Calculated properties

crystal; symmetry; case; theory; mean phonon Γ/ω at 300 K (r2SCAN+U BTE, atomic mass of one species altered) [%]; fraction of κL due to wave-like tunneling at 300 K from the r2SCAN+U Boltzmann transport equation with one element's atomic mass altered [%]; 4ph share of the total scattering rate of heat-carrying phonons at 300 K (r2SCAN+U phonon BTE, mass substitution on one element) [%]; phonon MFP at 50% κL accumulation at 300 K from the r2SCAN+U BTE with the atomic mass of one element modified [nm]
triclinic Na2Mn3O7 (sodium manganese oxide); #2; temperature: 300, grain: 50, mass of: Na, mass: 108.0; Boltzmann equation in r²SCAN+U, with Na's mass set to 108; 1.32; 10.10; 8.2; 8.2